First-principles data

Crystal & Space group & Case & Functional & Remark & Result & observed \\
\hline
monoclinic IrSbSe₄ & #12 & - & r2SCAN+rVV10 & - & Cv(50 K) 41.4 J/(mol K); Cv(100 K) 96.6 J/(mol K); Cv(200 K) 132.6 J/(mol K); Cv(298 K) 141.6 J/(mol K); Cv(600 K) 147.6 J/(mol K); Cv(1000 K) 148.8 J/(mol K) & - \\
monoclinic TiV₂C₂N & #5 & - & PBEsol+DMFT & - & coefficient of the T-linear term in the electronic heat capacity 9.972 mJ/(mol K²) & - \\
monoclinic Li₂SiO₃ (lithium metasilicate) & #12 & - & r2SCAN, harmonic & - & upper-to-lower edge frequency ratio of the lowest phonon band gap (r2SCAN, 1 if no gap) 1; zero-point energy (ZPE) calculated with r2SCAN 91.7 meV atom⁻¹; S_vib(298 K, r2SCAN) 63.6 J/(mol K) & Li2SiO3 (Cmc21): standard entropy 80.295 J/(mol K) (single crystal, 298.15 K) \\
orthorhombic La₂RhZn₅ & #63 & - & r2SCAN meta-GGA & - & energy above hull (E_hull) 67 meV atom⁻¹; cohesive energy Ec 3.02 eV atom⁻¹; density of states at the Fermi level 0.61 per eV per atom; γ_bare 11.52 mJ/(mol K²); crystal density 7.33 g/cm3 & - \\
rhombohedral Co₄Pd & #166 & - & PBEsol+DMFT & - & coefficient of the T-linear term in the electronic heat capacity 76.35 mJ/(mol K²) & - \\
monoclinic ordered Ba₀.₅Sr₀.₂₅Ca₀.₂₅O & #10 & - & r2SCAN meta-GGA & - & lattice vibrational entropy at 50 K 6.0 J/(mol K); lattice vibrational entropy at 100 K 19.8 J/(mol K); lattice vibrational entropy at 200 K 44.2 J/(mol K); lattice vibrational entropy at 298 K 61.6 J/(mol K); lattice vibrational entropy at 600 K 94.8 J/(mol K); lattice vibrational entropy at 1000 K 120.0 J/(mol K) & - \\
C11b Zr₂Pd & - & - & r2SCAN meta-GGA & - & energy above hull (E_hull) 0.0 meV atom⁻¹; cohesive energy Ec 5.65 eV atom⁻¹; density of states at the Fermi level 0.61 per eV per atom; γ_bare 4.32 mJ/(mol K²); crystal density 7.99 g/cm3 & Zr2Pd (amorphous): density 7.97 g/cm³ (melt-spun metallic glass, nominal composition) \\
Hf4Ni7Ge6 & Im-3m & - & r2SCAN meta-GGA & - & energy above hull (E_hull) 68 meV atom⁻¹; cohesive energy Ec 5.36 eV atom⁻¹; density of states at the Fermi level 0.71 per eV per atom; γ_bare 28.6 mJ/(mol K²); crystal density 10.71 g/cm3; E_form (SOC) -0.577 eV atom⁻¹ & - \\
TiRu6Ga5 & Cmmm & - & r2SCAN meta-GGA & - & energy above hull (E_hull) 0.0 meV atom⁻¹; cohesive energy Ec 5.19 eV atom⁻¹; density of states at the Fermi level 0.78 per eV per atom; γ_bare 22.0 mJ/(mol K²); crystal density 10.2 g/cm3 & - \\
TaIrRhZn & I-4m2 & - & PBEsol+DMFT & - & coefficient of the T-linear term in the electronic heat capacity 2.752 mJ/(mol K²) & - \\
RaNb2F11 & Ibam & - & r2SCAN meta-GGA & - & energy above hull (E_hull) 12 meV atom⁻¹; cohesive energy Ec 5.22 eV atom⁻¹; density of states at the Fermi level 0.09 per eV per atom; γ_bare 3.1 mJ/(mol K²); crystal density 4.19 g/cm3; E_form (SOC) -3.502 eV atom⁻¹ & - \\
monoclinic Mg₃In₂Ga₂ & #12 & - & r2SCAN meta-GGA & - & energy above hull (E_hull) 98 meV atom⁻¹; cohesive energy Ec 2.28 eV atom⁻¹; density of states at the Fermi level 0.36 per eV per atom; γ_bare 5.88 mJ/(mol K²); crystal density 4.89 g/cm3 & - \\
cubic NbCoCuAl & #216 & - & PET-OMAD-S (machine-learned potential) & - & lowest optical phonon frequency at Γ (imaginary shown as negative) 114.4 cm-1; orientation-averaged linear thermal expansion coefficient αL(300 K) 11.73 ppm/K; macroscopic Grüneisen parameter at 300 K 2.123; Cp at 300 K 94.52 J/(mol K); entropy S at T = 298.15 K 130.16 J/(mol K) & - \\
tetragonal V₂MnRu & #123 & - & r2SCAN meta-GGA & - & energy above hull (E_hull) 34 meV atom⁻¹; cohesive energy Ec 4.98 eV atom⁻¹; density of states at the Fermi level 0.80 per eV per atom; γ_bare 7.60 mJ/(mol K²); crystal density 8.03 g/cm3 & - \\
orthorhombic Nb₁₂AuAl₃ & #47 & - & r2SCAN meta-GGA & - & energy above hull (E_hull) 23 meV atom⁻¹; cohesive energy Ec 5.92 eV atom⁻¹; density of states at the Fermi level 1.37 per eV per atom; γ_bare 51.7 mJ/(mol K²); crystal density 8.26 g/cm3; E_form (SOC) -0.221 eV atom⁻¹ & - \\
tetragonal ScMgSi & #139 & - & r2SCAN meta-GGA & - & energy above hull (E_hull) 61 meV atom⁻¹; cohesive energy Ec 4.00 eV atom⁻¹; density of states at the Fermi level 0.32 per eV per atom; γ_bare 2.25 mJ/(mol K²); crystal density 2.81 g/cm3 & - \\
monoclinic Mg₃Pd₆Al & #11 & - & r2SCAN meta-GGA & - & energy above hull (E_hull) 58 meV atom⁻¹; cohesive energy Ec 4.03 eV atom⁻¹; density of states at the Fermi level 0.30 per eV per atom; γ_bare 7.2 mJ/(mol K²); crystal density 8.08 g/cm3 & - \\
NbSi & Cmcm & - & r2SCAN meta-GGA & - & energy above hull (E_hull) 41 meV atom⁻¹; cohesive energy Ec 6.16 eV atom⁻¹; density of states at the Fermi level 0.51 per eV per atom; γ_bare 2.42 mJ/(mol K²); crystal density 6.55 g/cm3 & - \\
amorphous SiO₂–P₂O₅ (85.1 mol% SiO₂, 14.9 mol% P₂O₅) & - & - & r2SCAN+rVV10 & a learned potential made the glass; the cells have voids & vibrational entropy (300 K) 1.73 k_B per atom; zero-point energy (ZPE) 105 meV atom⁻¹ & - \\
Sr3Bi5 & Fdd2 & - & r2SCAN+rVV10 & - & energy above hull (E_hull) 41 meV atom⁻¹; cohesive energy Ec 3.09 eV atom⁻¹; density of states at the Fermi level 0.50 per eV per atom; γ_bare 9.44 mJ/(mol K²); crystal density 7.64 g/cm3; E_form (SOC) -0.761 eV atom⁻¹ & - \\
hexagonal AuNbS₂ & #194 & - & r2SCAN meta-GGA & - & energy above hull (E_hull) 0.0 meV atom⁻¹; cohesive energy Ec 4.90 eV atom⁻¹; density of states at the Fermi level 0.04 per eV per atom; γ_bare 0.40 mJ/(mol K²); crystal density 7.82 g/cm3; E_form (SOC) -0.946 eV atom⁻¹ & - \\
tetragonal LiCa₂LaZr₄As₈O₃₂ & #121 & element: Li & a learned potential, harmonic, at constant volume, without any electrons' part, on a structure that the potential relaxed and DFT didn't & - & harmonic phonon heat capacity at 298 K calculated with a machine-learned potential 859 J/(mol K) & - \\
orthorhombic ScSn & #63 & - & r2SCAN meta-GGA & - & energy above hull (E_hull) 35 meV atom⁻¹; cohesive energy Ec 4.30 eV atom⁻¹; density of states at the Fermi level 0.57 per eV per atom; γ_bare 2.68 mJ/(mol K²); crystal density 5.72 g/cm3; E_form (SOC) -0.662 eV atom⁻¹ & - \\
RbVF3 & Pm-3m & - & r2SCAN+U & - & Cv(50 K) 27.0 J/(mol K); Cv(100 K) 64.0 J/(mol K); Cv(200 K) 98.0 J/(mol K); Cv(298 K) 110.5 J/(mol K); Cv(600 K) 121.0 J/(mol K); Cv(1000 K) 123.5 J/(mol K) & - \\
monoclinic SiBiP & #9 & - & r2SCAN+rVV10 & - & energy above hull (E_hull) 41 meV atom⁻¹; cohesive energy Ec 3.71 eV atom⁻¹; density of states at the Fermi level 0.14 per eV per atom; γ_bare 0.96 mJ/(mol K²); crystal density 5.97 g/cm3; E_form (SOC) -0.063 eV atom⁻¹ & - \\
hexagonal CsV₃O₆(SeO₃)₂ & #173 & - & r2SCAN meta-GGA & - & Cv(50 K) 61 J/(mol K); Cv(100 K) 140 J/(mol K); Cv(200 K) 261 J/(mol K); Cv(298 K) 328 J/(mol K); Cv(600 K) 407 J/(mol K); Cv(1000 K) 432 J/(mol K) & - \\
monoclinic Ni₅Sn₃ & #15 & - & r2SCAN meta-GGA & - & energy above hull (E_hull) 21 meV atom⁻¹; cohesive energy Ec 4.31 eV atom⁻¹; density of states at the Fermi level 0.60 per eV per atom; γ_bare 11.44 mJ/(mol K²); crystal density 9.42 g/cm3; E_form (SOC) -0.179 eV atom⁻¹ & - \\
La3Y2ScTe6 & C2/m & - & r2SCAN+rVV10 & - & energy above hull (E_hull) 27 meV atom⁻¹; cohesive energy Ec 5.03 eV atom⁻¹; density of states at the Fermi level 0.66 per eV per atom; γ_bare 18.6 mJ/(mol K²); crystal density 6.36 g/cm3; E_form (SOC) -1.639 eV atom⁻¹ & - \\
amorphous B₃₆H₃₇Si₂₇ (2.069 g/cc) & - & - & r2SCAN+rVV10 & a learned potential made the glass & vibrational entropy (300 K) 1.175 k_B per atom; zero-point energy (ZPE) 155 meV atom⁻¹ & - \\
Ti4Nb3Mo4 & C2/m & - & r2SCAN meta-GGA & - & energy above hull (E_hull) 34 meV atom⁻¹; cohesive energy Ec 5.57 eV atom⁻¹; density of states at the Fermi level 1.06 per eV per atom; γ_bare 27.6 mJ/(mol K²); crystal density 7.79 g/cm3 & - \\
monoclinic ordered NiTe₀.₅S₁.₅ & #4 & - & r2SCAN+rVV10, quasi-harmonic to first order, at constant pressure, with the electrons' part, if any & - & heat capacity at constant pressure at 300 K (r2SCAN) 69.6 J/(mol K) & - \\
tetragonal Ti₅Co₈Cu₂In₅ & #87 & double counting: fixed, bands: r2scan, kelvin: 600 & r2SCAN+DMFT at 600 K with a fixed double counting & - & spectral weight on magnetic ions normalised to the total at the poorer edge of the DMFT energy gap, assigned 0 if there is no gap or a broad band sets it 0.00 %; electronic heat capacity coefficient by DMFT 66 mJ/(mol K²) & - \\